Simulation summary

compound; symmetry; case; functional; HSE06 band gap of the underlying bands, including spin–orbit coupling [eV]
rhombohedral ZnGaAsS; R3m; -; r2SCAN's bands fitted to HSE06's (with spin-orbit coupling); 1.87
orthorhombic In₄SnTe₇; Pmn2₁; -; r2SCAN's bands fitted to HSE06's (with spin-orbit coupling); 1.42
monoclinic Se₂S; P2₁/c; temperature: 900, bands: hse06, carriers: electrons, doping: 19; r2SCAN's bands fitted to HSE06's (with spin-orbit coupling); 2.60
shirokshinite (KNaMg₂Si₄O₁₀F₂); -; -; r2SCAN's bands fitted to HSE06's (with spin-orbit coupling); 7.28
triclinic Sc₄Al₄O₁₁; P1; -; r2SCAN's bands fitted to HSE06's (with spin-orbit coupling); 2.60